Simulation summary

Formula  Symmetry  Functional  Result
Mn3P2  P42/mcm  r2SCAN+rVV10  unit cell volume (10 atoms) 178.3 Å³
B20 MnGe  -  r²SCAN  volume of the conventional unit cell (Z = 4) 114.5 Å³; volume per atom 14.31 Å³
Cd3Ti4S8Cl6  P-3  r2SCAN+D4  unit cell volume 951.3 Å³; number of atoms in the cell 42
NdYLu$_{2}$O$_{6}$  R32  GGA-PBEsol  unit cell volume (hexagonal axes, 30 atoms) 411.3 Å³
Sc$_{6}$MoO$_{12}$  R$\bar{3}$  HSE  conventional cell volume (hexagonal axes) 641.1 Å³; number of atoms in the cell 57; volume per atom 11.25 Å³
HfZr$_{5}$GaSb$_{2}$  Amm2  HISS  unit cell volume (Z = 2) 388.5 Å³; volume per atom 21.59 Å³
NaRhO$_{2}$  R3m  mBEEF  volume of the conventional unit cell (hexagonal axes) 132.0 Å³; number of formula units Z 3
β-HgS  F-43m  r²SCAN  volume of the unit cell 208.1 Å³; number of atoms in the cell 8
TcFeCo2  Cmcm  GGA-PBEsol  volume of the unit cell (Z = 4) 173.8 Å³; volume per atom 10.86 Å³
YInGa  P3m1  GGA-PBEsol  cell volume (3 atoms) 66.18 Å³
Heusler Cu$_{2}$MnSn  -  r²SCAN  volume of the conventional unit cell (16 atoms) 238.4 Å³
W2CrO9  Cmmm  PET-OMAD-S (machine-learned potential)  cell volume V (24 atoms) 342.0 Å³
Zr$_{2}$GeSb$_{3}$  Pmc2$_{1}$  r²SCAN  unit-cell volume 272.8 Å³; number of formula units Z 2
Mg$_{3}$Zn$_{2}$CdS$_{3}$Se$_{3}$  Cm  HSE  unit cell volume 571.6 Å³; number of atoms in the cell 24
Ag$_{2}$SnBr$_{6}$  Fm$\bar{3}$m  PET-OMat-S+D3(BJ) (machine-learned potential)  volume of the unit cell 1055 Å³; number of formula units Z 4; volume per atom 29.30 Å³
VC  Cmcm  GGA-PBEsol  cell volume 65.62 Å³; number of atoms in the cell 8; volume per atom 8.202 Å³
GaAlAsSb  P2/m  r²SCAN  conventional cell volume (8 atoms) 212.8 Å³
BaSb$_{2}$  P6/mmm  PW91  conventional cell volume 110.3 Å³; number of atoms in the cell 3
In6O8(O2)  R-3  r²SCAN  unit cell volume (hexagonal axes) 1856 Å³; number of formula units Z 9
GaAlSb2  P3m1  r2SCAN+rVV10  conventional cell volume 691.9 Å³; number of formula units Z 6; volume per atom 28.83 Å³
CsGeO$_{6}$Cl  P312  MACE-MPA-0 (machine-learned potential)  conventional cell volume (9 atoms) 143.6 Å³
Mg$_{2}$Nb$_{2}$O$_{7}$  C2/m  HSE  cell volume V 271.9 Å³; number of formula units Z 2
α-Ge$_{3}$N$_{4}$  -  r²SCAN  cell volume 347.2 Å³; number of atoms in the cell 28
HfTiNbSn  P4mm  GGA-PBEsol  volume of the unit cell 75.83 Å³; number of atoms in the cell 4; volume per atom 18.96 Å³
HfZrO$_{4}$  I4$_{1}$md  GGA-PBE  unit cell volume 311.0 Å³; number of atoms in the cell 24
2H-TaS$_{2}$  P6$_{3}$/mmc  rev-vdW-DF2  unit cell volume 115.0 Å³; number of atoms in the cell 6; volume per atom 19.16 Å³
Y$_{2}$LuAu$_{5}$  Amm2  HSE  unit cell volume 350.7 Å³; number of atoms in the cell 16; volume per atom 21.92 Å³
Ag$_{2}$HgSiSe$_{4}$  Pc  r2SCAN+rVV10  volume of the conventional unit cell (16 atoms) 404.5 Å³
AgMg$_{2}$InSe$_{4}$  Pmn2$_{1}$  r²SCAN  cell volume V 434.2 Å³; number of formula units Z 2
GdFe$_{2}$  F$\bar{4}$3m  MACE-MPA-0 (machine-learned potential)  unit cell volume 390.2 Å³; number of formula units Z 8
Mo$_{2}$Te$_{3}$Se  P3m1  r2SCAN+rVV10  volume of the conventional unit cell (6 atoms) 145.9 Å³
CsNO$_{2}$  Cm  r²SCAN  volume of the unit cell (8 atoms) 191.7 Å³; volume per atom 23.96 Å³